When gersdorffite (NiAsS) [No. 198] is calculated with r2SCAN, the energy above hull is 0.0 meV/atom, the cohesive energy is 3.87 eV/atom, the states at Fermi level is 0.50 per eV per atom, the unenhanced Sommerfeld coefficient is 3.57 mJ/(mol K²) and the density is 6.02 g/cm³. In the lab, NiAsS (P213) shows a density of 5.964 g/cm³ (gersdorffite, 299 K, X-ray diffraction).

When TiVS4 [I41md] is calculated with PBEsol+DMFT, the electronic heat capacity coefficient γ is 12.282 mJ/(mol K²).

When Nb3GaN [No. 63] is calculated with r2SCAN, the energy above hull is 8 meV/atom, the cohesive energy is 6.19 eV/atom, the states at Fermi level is 0.45 per eV per atom, the unenhanced Sommerfeld coefficient is 5.35 mJ/(mol K²) and the density is 8.29 g/cm³.

When La5Si3N [I4/mcm] is calculated with r2SCAN, the energy above hull is 20 meV/atom, the cohesive energy is 5.19 eV/atom, the states at Fermi level is 0.62 per eV per atom, the unenhanced Sommerfeld coefficient is 13.05 mJ/(mol K²) and the density is 5.52 g/cm³.

When SrAuZnGa2 [No. 119] is calculated with r2SCAN, the energy above hull is 33 meV/atom, the cohesive energy is 2.99 eV/atom, the states at Fermi level is 0.41 per eV per atom, the unenhanced Sommerfeld coefficient is 4.85 mJ/(mol K²), the density is 7.81 g/cm³ and the formation energy with spin-orbit coupling is -0.521 eV/atom.

We ran r2SCAN on Nd3CuSiS7 [No. 173] and found that its vibrational entropy (50 K) is 34 J/(mol K), its vibrational entropy (100 K) is 110 J/(mol K), its vibrational entropy (200 K) is 250 J/(mol K), its vibrational entropy (298 K) is 352 J/(mol K), its vibrational entropy (600 K) is 548 J/(mol K) and its vibrational entropy (1000 K) is 698 J/(mol K).

We ran r²SCAN+rVV10 on ordered Mg0.5Hg0.5Se [No. 115] and found that its isochoric heat capacity (50 K) is 20.6 J/(mol K), its isochoric heat capacity (100 K) is 34.0 J/(mol K), its isochoric heat capacity (200 K) is 44.2 J/(mol K), its isochoric heat capacity (298 K) is 47.2 J/(mol K), its isochoric heat capacity (600 K) is 49.2 J/(mol K) and its isochoric heat capacity (1000 K) is 49.6 J/(mol K).

When the (010) facet of Nb2NiAs [No. 11] (3.6 Å film) is calculated with PBEsol+DMFT, the electronic heat capacity coefficient γ is 11.188 mJ/(mol K²).

When Ga2SnTe [No. 122] is calculated with r²SCAN+rVV10, harmonic, at constant volume, the harmonic heat capacity at 298 K by r2SCAN is 95.6 J/(mol K).

When Sr8Ga3 [P-1] is calculated with r2SCAN, the energy above hull is 34 meV/atom, the cohesive energy is 2.33 eV/atom, the states at Fermi level is 0.20 per eV per atom, the unenhanced Sommerfeld coefficient is 5.1 mJ/(mol K²) and the density is 3.63 g/cm³.

We ran r2SCAN on Ni5GaAl2 [No. 139] and found that its energy above hull is 53 meV/atom, its cohesive energy is 4.61 eV/atom, its states at Fermi level is 0.60 per eV per atom, its unenhanced Sommerfeld coefficient is 11.36 mJ/(mol K²) and its density is 7.60 g/cm³.

We ran r²SCAN+U, quasi-harmonic to first order, at constant pressure, with the electrons' part, if any on AlTi(BO3)2 [No. 148] and found that its heat capacity at constant pressure at 300 K by r2SCAN+U is 148 J/(mol K).

We ran PBEsol+DMFT on Hf5Ru4Co [No. 123] and found that its electronic heat capacity coefficient γ is 12.25 mJ/(mol K²).

We ran a learned potential, harmonic, at constant volume, without any electrons' part, on a structure that the potential relaxed and DFT didn't on CaSO4 [I-42m] and found that its harmonic heat capacity at 298 K by a learned potential is 97.2 J/(mol K). In the lab, CaSO4 (Cmcm) shows a heat capacity of 99.7 J/(mol K) (298.15 K).

When CaCuF4 [I4/mcm] is calculated with r2SCAN, the isochoric heat capacity (50 K) is 21.0 J/(mol K), the isochoric heat capacity (100 K) is 61.2 J/(mol K), the isochoric heat capacity (200 K) is 108.6 J/(mol K), the isochoric heat capacity (298 K) is 127.8 J/(mol K), the isochoric heat capacity (600 K) is 143.4 J/(mol K) and the isochoric heat capacity (1000 K) is 147.6 J/(mol K).

When CoAgTe4 [No. 10] (at 1.5 GPa) is calculated with PBEsol+DMFT, the electronic heat capacity coefficient γ is 7.488 mJ/(mol K²).